DFT results

When YMnOTe2 (C2/m) is calculated with DFT-PBEsol (remark: another spin order may be lower), the net moment is 3.93 μB/formula unit.

When Ca3O2 (P4/nmm, no. 129) is calculated with DFT-r2SCAN (remark: the magnetic order is undecided), the net moment per formula unit is 0.12 μB.